We ran DFT-r2SCAN on Cu3Al in Pmmn and found that its superconducting temperature at other mu star (0.10) is 0.00 K and its superconducting temperature at other mu star (0.16) is 0.00 K. When ThRhSn in P-62m is calculated with PBEsol + spin-orbit coupling, the superconducting temperature at other mu star (0.10) is 0.00 K and the superconducting temperature at other mu star (0.16) is 0.00 K. When MgZn2-type YbCd2 is calculated with DFT-r2SCAN, the superconducting temperature at other mu star (0.10) is 0.00 K and the superconducting temperature at other mu star (0.16) is 0.00 K. When C40 TaSi2 is calculated with PBEsol + spin-orbit coupling, the superconducting temperature at other mu star (0.10) is 1.0 K and the superconducting temperature at other mu star (0.16) is 0.14 K. We ran DFT-r2SCAN on MgPdAgIn in F-43m and found that its superconducting temperature at other mu star (0.10) is 0.12 K and its superconducting temperature at other mu star (0.16) is 0.00 K. We ran DFT-r2SCAN on Mo3Pd2N in P4132 and found that its superconducting temperature at other mu star (0.10) is 0.00 K and its superconducting temperature at other mu star (0.16) is 0.00 K. When CaNi2As2 in I4/mmm is calculated with DFT-r2SCAN, the superconducting temperature at other mu star (0.10) is 1.3 K and the superconducting temperature at other mu star (0.16) is 0.45 K. We ran DFT-r2SCAN on LaNiZn in P-62m and found that its superconducting temperature at other mu star (0.10) is 6.7 K and its superconducting temperature at other mu star (0.16) is 4.3 K. We ran DFT-r2SCAN on LaPdGe2 in Cmcm and found that its superconducting temperature at other mu star (0.10) is 1.4 K and its superconducting temperature at other mu star (0.16) is 0.39 K. When TiTa5Ir2 in P-4m2 is calculated with DFT-r2SCAN, the superconducting temperature at other mu star (0.10) is 0.36 K and the superconducting temperature at other mu star (0.16) is 0.00 K. When Sc4AgGa3 in P4/mmm is calculated with DFT-r2SCAN, the superconducting temperature at other mu star (0.10) is 0.00 K and the superconducting temperature at other mu star (0.16) is 0.00 K. We ran DFT-r2SCAN on La3InGa2 in P4/mmm and found that its superconducting temperature at other mu star (0.10) is 0.17 K and its superconducting temperature at other mu star (0.16) is 0.00 K. We ran DFT-r2SCAN on MgPdAu2 in P4/mmm and found that its superconducting temperature at other mu star (0.10) is 0.00 K and its superconducting temperature at other mu star (0.16) is 0.00 K. We ran DFT-r2SCAN on Mo2GaC MAX phase in P63/mmc and found that its superconducting temperature at other mu star (0.10) is 12 K and its superconducting temperature at other mu star (0.16) is 7.7 K. We ran DFT-r2SCAN on L12 TiIr3 and found that its superconducting temperature at other mu star (0.10) is 1.2 K and its superconducting temperature at other mu star (0.16) is 0.21 K. We ran DFT-r2SCAN on Ir2ZnB2 in I4/mmm and found that its superconducting temperature at other mu star (0.10) is 0.00 K and its superconducting temperature at other mu star (0.16) is 0.00 K.